compound, space group, functional, remark, result
C4Cl3CoO4Si, R3, PET-OMAD-S+D3(BJ) (machine-learned potential), -, unit-cell volume (hexagonal axes) 722.2 Å³; number of formula units Z 3
Sr2YFeO6, Fm-3m, PBEsol, -, unit-cell volume 513.4 Å³; number of atoms in the cell 40
Cu5NiAl6Se10S2, Pmm2, r2SCAN, -, unit-cell volume 1003 Å³; number of atoms in the cell 48
InGa5P3Sb3, Cm, PBE, -, unit-cell volume 626.2 Å³; number of atoms in the cell 24; volume per atom 26.09 Å³
WO3, Pm-3m, MACE-MPA-0 (machine-learned potential), -, unit-cell volume (4 atoms) 57.57 Å³; volume per atom 14.39 Å³
Zr4Se3S, C2, SCAN+rVV10, -, unit-cell volume 310.3 Å³; number of atoms in the cell 16
Ca2MgIn8, P4/mmm, r2SCAN, -, unit-cell volume (11 atoms) 287.3 Å³
Pd5Ge7, I4mm, r2SCAN, -, unit-cell volume 417.2 Å³; number of formula units Z 2; volume per atom 17.38 Å³
BaIrTe, P-6m2, PET-OMat-S (machine-learned potential), -, unit-cell volume (3 atoms) 88.15 Å³; volume per atom 29.38 Å³
Sc2IrAg, P4/mmm, PBEsol, -, unit-cell volume (Z = 1) 70.01 Å³
LaNi4In, F-43m, r2SCAN, -, unit-cell volume 364.1 Å³; number of formula units Z 4
La2NiO4, Cmce, MACE-MPA-0 (machine-learned potential), doubtful: it relaxed to a cell whose proportions differ from the given one's by over 8%, unit-cell volume (Z = 4) 385.9 Å³
LuSc5Ta2O14, C2, PBEsol, -, unit-cell volume (Z = 2) 511.3 Å³
K2BiSbTe4, R-3m, r2SCAN, -, "unit-cell volume (hexagonal axes, 24 atoms) 877.2 Å³"
GeO, Cmce, r2SCAN+rVV10, -, unit-cell volume 233.7 Å³; number of formula units Z 8
YScN2, R-3m, PET-MAD-S 1.6 (machine-learned potential), -, "unit-cell volume (hexagonal axes, 12 atoms) 155.9 Å³; volume per atom 13.00 Å³"
RbLu2Cl6, Fm-3m, r2SCAN, -, unit-cell volume 1108 Å³; number of atoms in the cell 36
Be2Si2SbAs3, Pc, r2SCAN, -, unit-cell volume (16 atoms) 324.3 Å³
Sc5Ga3, P63/mcm, vdW-DF-cx, -, unit-cell volume 327.0 Å³; number of formula units Z 2
TlCl2, I-42m, r2SCAN+rVV10, -, unit-cell volume (Z = 4) 390.4 Å³; volume per atom 32.53 Å³
LiYS2, R-3m, LDA, -, "unit-cell volume (hexagonal axes, Z = 3) 227.9 Å³"
Li3Fe2SnO6, P-1, r2SCAN+U, -, unit-cell volume (Z = 1) 116.4 Å³
PtAl5, P4/mmm, PBE, -, unit-cell volume 95.66 Å³; number of formula units Z 1; volume per atom 15.94 Å³
GeSb2Se4, I-4m2, PET-OMat-S (machine-learned potential), -, unit-cell volume 375.2 Å³; number of atoms in the cell 14